Simulation summary

pyrite-type PdAs$_{2}$(110)/tetragonal Bi$_{2}$O$_{2}$Te(103) by r2SCAN+rVV10 => minimum atom–atom distance between film and substrate 1.80 Å
LaUPu$_{2}$O$_{8}$ (Pmmm, no. 47) by r²SCAN => m(U) 0.73 μ_B, m(Pu) 3.72 μ_B
P21/c La2SiO5(100) on P-3m1 MgI2(0001) by r2SCAN+rVV10 with HSE06 band edges => ΔE$_{v}$ (La$_{2}$SiO$_{5}$ relative to MgI$_{2}$) 0.585 eV, ΔE$_{c}$ (La$_{2}$SiO$_{5}$ relative to MgI$_{2}$) 2.69 eV
Lu$_{3}$CdN (Pm$\bar{3}$m, no. 221) by r²SCAN => average Bader volume of Lu 16.7 Å3, average Bader volume of Cd 37.4 Å3, average Bader volume of N 14.4 Å3